Simulation summary

Compound; Space group; Method; Result
orthorhombic BaSrAl₄O₈; Imm2; DFT (r2SCAN); "vibrational entropy S_vib at T = 50 K 21 J/(mol K); vibrational entropy S_vib at T = 100 K 70 J/(mol K); vibrational entropy S_vib at T = 200 K 169 J/(mol K); vibrational entropy S_vib at T = 298 K 256 J/(mol K); vibrational entropy S_vib at T = 600 K 454 J/(mol K); vibrational entropy S_vib at T = 1000 K 620 J/(mol K)"
orthorhombic BaPdSnSb; Cmcm; r2SCAN+rVV10; "distance to the convex hull 12 meV/atom; cohesion energy 4.10 eV/atom; total density of states (TDOS) at EF 0.41 per eV per atom; band-structure Sommerfeld coefficient γ_band 3.88 mJ/(mol K²); ρ_calc 7.26 g/cm³; spin-orbit-corrected formation energy per atom -0.866 eV/atom"
Ba3Cr2S6; R-3c; DFT (r2SCAN); "vibrational entropy S_vib at T = 50 K 37 J/(mol K); vibrational entropy S_vib at T = 100 K 118 J/(mol K); vibrational entropy S_vib at T = 200 K 257 J/(mol K); vibrational entropy S_vib at T = 298 K 355 J/(mol K); vibrational entropy S_vib at T = 600 K 540 J/(mol K); vibrational entropy S_vib at T = 1000 K 679 J/(mol K)"
orthorhombic Ca₃MgIn₂; Cmmm; DFT (r2SCAN); "distance to the convex hull 14 meV/atom; cohesion energy 2.56 eV/atom; total density of states (TDOS) at EF 0.53 per eV per atom; band-structure Sommerfeld coefficient γ_band 7.50 mJ/(mol K²); ρ_calc 3.57 g/cm³"
orthorhombic Hf₄Fe₄Au₂Rh₂AlIn₃; Fmm2; PBEsol+DMFT; γ 130.24 mJ/(mol K²)
tetragonal Ti₂Fe₂CoRhGa₂; P4̄m2; DFT (r2SCAN); "distance to the convex hull 44 meV/atom; cohesion energy 4.79 eV/atom; total density of states (TDOS) at EF 0.06 per eV per atom; band-structure Sommerfeld coefficient γ_band 1.04 mJ/(mol K²); ρ_calc 8.44 g/cm³"
SrInSn3; Pnma; DFT (r2SCAN); "distance to the convex hull 116 meV/atom; cohesion energy 3.06 eV/atom; total density of states (TDOS) at EF 0.50 per eV per atom; band-structure Sommerfeld coefficient γ_band 5.90 mJ/(mol K²); ρ_calc 6.12 g/cm³; spin-orbit-corrected formation energy per atom -0.265 eV/atom"
hexagonal CaZn₂; P6₃/mmc; DFT (r2SCAN); "distance to the convex hull 21 meV/atom; cohesion energy 1.97 eV/atom; total density of states (TDOS) at EF 0.43 per eV per atom; band-structure Sommerfeld coefficient γ_band 3.06 mJ/(mol K²); ρ_calc 4.86 g/cm³"
cubic NbIrCuAl; F4̄3m; PBEsol+DMFT; γ 0.520 mJ/(mol K²)
Nb2WSi3C6; P3m1; PBEsol+DMFT; γ 10.31 mJ/(mol K²)
orthorhombic Sr₂CaPd; Pnma; r2SCAN, harmonic; "ratio of the frequencies just above and just below the lowest phonon gap in r2SCAN (1 for a gapless spectrum) 1.09; zero-point energy EZP from r2SCAN phonons 17.1 meV/atom; S_vib(298 K, r2SCAN) 192.0 J/(mol K)"
orthorhombic Pd₅AgAs₂; Immm; DFT (r2SCAN); "distance to the convex hull 60 meV/atom; cohesion energy 3.91 eV/atom; total density of states (TDOS) at EF 0.43 per eV per atom; band-structure Sommerfeld coefficient γ_band 8.16 mJ/(mol K²); ρ_calc 9.89 g/cm³"